## V6SiAs [F4132]
r²SCAN results
logarithmic moment ω_log of the Eliashberg spectral function at the r2SCAN level: 25.5 meV
r2SCAN London penetration depth λL in the clean limit: 88 nm
ξ0 (clean limit, r2SCAN): 9 nm
relative spread of the superconducting gap Δk across the Fermi surface in r2SCAN: 26 %
r2SCAN product λ⟨ω²⟩ of EPC constant and mean square phonon frequency: 722 meV²
Bc(0 K): 325 mT